Simulation summary

Q: What does r2SCAN meta-GGA give for tetragonal Ag2MgGeSe4 (space group I-4) (+1.6% uniaxial strain along [100], other dimensions held)?
A: The lowest zone-centre optic mode frequency (negative when imaginary) is 23.44 1/cm.

Task: estimate the HSE06 hybrid DFT result for MnNi3Pt (space group I4mm) (remark: not the ground state).
Answer: density of states within about 0.2 eV of the Fermi energy 0.216 states/eV per atom, spin polarization near the Fermi level -4.63 % and maximum site-projected spin moment 3.912 μ_B

Q: What does r2SCAN meta-GGA give for K2NiF4-type potassium tetrafluorocobaltate(II)?
A: The maximum local magnetic moment is 2.58 μ_B, the Js is 0.00 T and the FM stabilisation energy against the most favourable competing order is -57 meV per magnetic atom.

Task: estimate the r2SCAN meta-GGA result for the (010) surface of Ca2Cu5Al5 (space group Pmmm) (ending in half a plane of Al over CaCu2Al).
Answer: work function φ 4.02 eV